Computed values

Mg₃Ti₃In₂ (Pm) by r2SCAN -> ħω_p 1.74 eV, root-mean-square Fermi velocity 2.25 ×10⁵ m/s, electrical resistivity times electron MFP 40.2 ×10⁻¹⁶ Ω m², ħω_p,min 1.31 eV, Drude plasma energy (maximum over directions) 2.03 eV, resistivity × MFP along the best axis 33.2 ×10⁻¹⁶ Ω m²